1. Ba2RhPt [Amm2]: r²SCAN interband contribution to ε_2 at 3 eV 10, interband contribution to ε_2 at 5 eV 5.0
2. W3Al8 [C2/m, No. 12]: r²SCAN CIELAB lightness L* 76, a* coordinate in CIELAB color space -1, CIELAB yellow-blue coordinate b* -2, C*_ab 2
3. Ca3Pd6Sn5 [Pmmn, No. 59], neutral Ca vacancy defect: r²SCAN change in total supercell magnetisation on introducing a vacancy 0.00 Bohr magnetons
4. chalcopyrite CaGeN2, N vacancy defect: r2SCAN with HSE06 band edges (remark: The perfect crystal gains by a distortion that a defect or a carrier set off in another calculation, so it is probably unstable at 0 K, and these numbers are for the undistorted form) full width at half maximum of the emission band at 300 K for hole capture at charge 0 0.56 eV
5. PtCOCl2 [P42/m, No. 84]: r2SCAN+rVV10 (remark: elastically unstable) D_calc 4.69 g/cm³
6. strontium hafnate (SrHfO3) [Pnma, No. 62], Sr vacancy defect: r2SCAN with HSE06 band edges unpaired electron count at charge +2 0.00, unpaired electron count at charge +1 1, unpaired electron count at charge 0 0.00, unpaired electron count at charge -1 1, unpaired electron count at charge -2 0.00
7. ZrAgGaAl [Pmmm, No. 47]: r²SCAN bulk modulus B_0 113 GPa
8. NaSr3SbO6 [R-3c]: r²SCAN square root of the c-axis mean-square displacement (MSD) of O at 298 K 0.081 Å, u_rms of O perpendicular to c at 298 K 0.088 Å
9. ordered ReSe0.5Te1.5 [P-1, No. 2], 2D sheet, 2-layer: SevenNet-0+D3(BJ) (machine-learned potential) cleavage energy 0.6 J/m²
10. CeCdV2O8 [I-4m2]: r2SCAN shifted to the HSE06 gap long-wavelength index of refraction 2.20, high-frequency dielectric constant ε_∞ 4.83, refractive index at 589 nm 2.31, Δn(λ → ∞) 0.157, Δn(589 nm) 0.174, Abbe no. 12
11. AuIn2Te4 [P3m1, No. 156]: r2SCAN+rVV10 CIELAB lightness L* 64, a* coordinate in CIELAB color space 1, CIELAB yellow-blue coordinate b* -3, C*_ab 3
12. Na2CdTe2 [Cmc21, No. 36]: r2SCAN+rVV10 formation energy from the elements -0.9 eV/atom
13. MnRh4In3 [P4/mmm, No. 123]: GGA-PBEsol ρ (I ∥ a) at 300 K 6.6 μΩ-cm, ρ (I ∥ c) at 300 K 7.3 μΩ-cm
14. Zn2Al7 [P-31m, No. 162]: r²SCAN CIELAB lightness L* 95, a* coordinate in CIELAB color space -1, CIELAB yellow-blue coordinate b* -1, C*_ab 1
15. NaBa2Ag2 [P4/mbm, No. 127]: r²SCAN N(E_F) 0.62 per eV per atom
16. Sc3RhO [Cmcm]: r²SCAN cell volume per atom 16 Å³/atom
17. Ag2CdPbSe2Te2 [Fmm2, No. 42]: PET-OMAD-S (machine-learned potential) formation energy from the elements -0.1 eV/atom
18. YAuAl4Si2 [R-3m]: r²SCAN Y 4d partial density of states at the Fermi level per eV per Y atom 0.48, Au 5d partial density of states at the Fermi level per eV per Au atom 0.025, Al 3p partial density of states at the Fermi level per eV per Al atom 0.12, Si 3p partial density of states at the Fermi level per eV per Si atom 0.13
19. CsRb2InP2 [Ibam]: r2SCAN+rVV10 electron m* (∥ a) 0.22 m₀, electron m* (∥ b) 0.23 m₀, m_e*[001] 0.24 m₀
20. ScPd [Cmmm, No. 65]: SCAN electronic DOS in a window of about ±0.4 eV centered on the Fermi energy 0.590 states/eV per atom
21. Ta (110) on CuGaO2 (01-12): r2SCAN+rVV10 with HSE06 band edges (remark: this method failed a lab check: a barrier's change between two metals on one substrate) electron injection barrier 0.904 eV, hole injection barrier 1.54 eV
22. CsHoZnTe3 [Cmcm, No. 63]: r2SCAN+rVV10 energy offset between the first and second valence bands 0.11 eV
23. CdZnSi2As4 [I-4]: r2SCAN + spin-orbit coupling relaxation-time-normalized electrical conductivity of the undoped crystal parallel to the a axis at 900 K 0.0025 ×10¹⁸ per Ω m s, σ_c/τ (undoped, 900 K) 0.0023 ×10¹⁸ per Ω m s
24. NiTe2–monolayer α-In2Se3 (octahedral In down) interface: r2SCAN+rVV10 with HSE06 band edges (remark: this method failed a lab check: a barrier's change between two contacts, against spectra) electron injection barrier -0.295 eV, hole injection barrier 1.83 eV
25. Rb2PbCdCl6 [Fm-3m, No. 225]: r2SCAN+rVV10 Cl NQR frequency ν_NQR (highest line) 9.35 MHz
26. ZnSi2As2 [I41/amd, No. 141]: HSE minimum vertical separation between the two lowest conduction bands near the CBM (HSE06, up to 5 eV) 0.21 eV, limited density-of-states mass m_d for electrons with the HSE06 hybrid functional 0.12 m₀
27. Cs2SbI5 [I4mm, No. 107], Sb-121 Moessbauer spectrometry: r2SCAN+rVV10 Sb Mössbauer isomer shift with respect to InSb -6.72 mm/s, eQV_zz(Sb) 4.53 mm/s, electric field gradient (EFG) V_zz at antimony nuclei -10.3 ×10²¹ V/m², η of the EFG at Sb 0.00
28. Ta3Nb2W3 [Immm, No. 71]: HISS cell volume per atom 17 Å³/atom
29. BaNi2Ir [R3m, No. 160]: r²SCAN Re(ε) at 633 nm -3.7, absorptive part ε_2 of the complex permittivity for 633 nm light 16
30. Ba2ScMoO6 [I4/mmm]: r2SCAN+U formation energy from the elements -3.1 eV/atom
31. antifluorite dicalcium stannide: r2SCAN + spin-orbit coupling (remark: The undoped crystal's own electrons and holes change the coefficient by 10 μV/K or more up to 10¹⁸ per cm³ at 600 K and up to 10²⁰ at 900 K, and the second set's often at heavier doping and lower temperature too. Those values, of which some even have their sign reversed, hang on the gap, and on giving electrons and holes the same relaxation time. r2SCAN usually makes a gap too narrow. HSE06 gives these bands a gap of 0.93 eV) undoped Seebeck coefficient at 600 K in the density-of-states scattering model -665 μV K⁻¹, undoped Seebeck coefficient at 900 K in the density-of-states scattering model -443 μV K⁻¹
32. SrZn2F6 [C2/m, No. 12], +1.2% equibiaxial strain in (001): r²SCAN calculated smallest direct gap 5.452 eV